## WNi2 (space group Cmcm), -2% biaxial strain in the (001) plane
MACE-MPA-0 (machine-learned potential) results
volume: 12.2 Å³ per atom

## MoN3Pr (space group I41, No. 80)
r2SCAN results
volume: 14.7 Å³ per atom

## SrAu2Cd5 (space group Immm)
r2SCAN results
volume: 23.6 Å³ per atom

## MgTi2Au3 (space group P4/mmm)
SOGGA results
volume: 16.5 Å³ per atom

## BrHLu (space group R-3m, No. 166)
r2SCAN+rVV10 results
volume: 18.6 Å³ per atom

## MoSe4Ti (space group P-6m2, No. 187)
GFN1-xTB (tight binding) results
remark: doubtful: it relaxed to a cell whose proportions differ from the given one's by over 8%
volume: 19.8 Å³ per atom